Calculated properties

compound; symmetry; method; remark; result
tetragonal HgPbSe2; P-4m2, No. 115; RPBE; -; "unit cell volume 148.7 Å³; number of atoms in the cell 4; volume per atom 37.18 Å³"
PbSi2Ge; Cm; r2SCAN meta-GGA; -; cell volume (16 atoms) 402.8 Å³
monoclinic S4VZr; P2/m, No. 10; PBE+D3(BJ); -; "unit cell volume 113.0 Å³; number of atoms in the cell 6"
FeCuSn; Cmcm; HSE06 hybrid DFT; -; volume of the conventional unit cell (Z = 4) 191.5 Å³
triclinic Cr3NO5W; P1, No. 1; r2SCAN+U; -; "cell volume V (Z = 1) 102.6 Å³; volume per atom 10.26 Å³"
cubic GaIr2Ti; Fm-3m, No. 225; HSE06 hybrid DFT; -; "volume of the unit cell 228.7 Å³; number of formula units Z 4"
orthorhombic MoTa3; Immm, No. 71; DFT (PBEsol); -; cell volume (8 atoms) 136.0 Å³
SiTe; R3m; r2SCAN+rVV10; -; unit cell volume (hexagonal axes, Z = 3) 149.0 Å³
trigonal MoSe8Sn3; P3m1, No. 156; r2SCAN+rVV10; -; unit cell volume (Z = 1) 300.5 Å³
hexagonal Ge6Ni6U; P6/mmm, No. 191; DFT (PBEsol); -; "conventional cell volume 176.7 Å³; number of formula units Z 1"
monoclinic Cd2Hg2SSe3; Pm, No. 6; HSE06 hybrid DFT; -; "volume of the unit cell 227.3 Å³; number of formula units Z 1"
orthorhombic germanium telluride; Cmcm, No. 63; DFT-LDA; doubtful: it relaxed to a cell whose proportions differ from the given one's by over 8%; unit-cell volume (8 atoms) 231.0 Å³
tetragonal Br2Cl4Cs2Pt; I4/mmm, No. 139; r2SCAN+rVV10; -; "unit-cell volume 544.9 Å³; number of formula units Z 2"
trigonal cobalt aluminide; P3m1, No. 156; DFT (PBEsol); -; "unit-cell volume 49.92 Å³; number of atoms in the cell 4"
cubic Li3Bi; Fm-3m; r2SCAN+rVV10; -; "cell volume V (16 atoms) 297.3 Å³; volume per atom 18.58 Å³"
monoclinic C3Ge2Sn3; Pm, No. 6; r2SCAN meta-GGA; -; "volume of the unit cell 143.1 Å³; number of atoms in the cell 8; volume per atom 17.89 Å³"